Crystal, Symmetry, Method, Result
Y2ScZn, P4mm, DFT-r2SCAN, unit cell volume 103.9 Å³; number of formula units Z 1; volume per atom 25.97 Å³
monoclinic La4BBrCl4, C2/m, DFT-r2SCAN, unit cell volume (20 atoms) 621.1 Å³
6H-SiC, P63mc, PBE+D3(BJ), unit cell volume (12 atoms) 123.9 Å³
orthorhombic BiSr2RbO5, Immm, LAK, unit cell volume (Z = 2) 318.3 Å³
monoclinic Al2InAsP2, Cm, PET-OMAD-S (machine-learned potential), unit cell volume 273.0 Å³; number of atoms in the cell 12
MgSc2GeN4, I-42m, DFT-r2SCAN, unit cell volume 211.0 Å³; number of atoms in the cell 16; volume per atom 13.19 Å³
rhombohedral OsLa6SrI12, R-3, r2SCAN+rVV10, unit cell volume (hexagonal axes) 2531 Å³; number of formula units Z 3; volume per atom 42.19 Å³
FeP4, C2221, r2SCAN+rVV10, unit cell volume 279.4 Å³; number of atoms in the cell 20
spinel mercury chromium selenide, -, revTPSS, unit cell volume (Z = 8) 1256 Å³; volume per atom 22.43 Å³
tetragonal In2Sr3O6, I4/mmm, DFT-r2SCAN, unit cell volume (22 atoms) 345.8 Å³
rhombohedral Ni9ScLa2, R-3m, SevenNet-0 (machine-learned potential), unit cell volume (hexagonal axes) 524.2 Å³; number of formula units Z 3
hollandite-type manganese dioxide, -, r2SCAN+U, unit cell volume 270.2 Å³; number of atoms in the cell 24
orthorhombic InWBa3P4, P2_12_12_1, DFT-r2SCAN, unit cell volume 1107 Å³; number of formula units Z 4; volume per atom 30.76 Å³
monoclinic Li2H3IO6, Cm, r2SCAN+D4, unit cell volume 217.2 Å³; number of formula units Z 2
orthorhombic PtIrLaCa, Amm2, DFT-PBEsol, unit cell volume (Z = 2) 181.7 Å³
hexagonal vanadium carbide, P6_3/mmc, rev-vdW-DF2, unit cell volume 42.12 Å³; number of atoms in the cell 4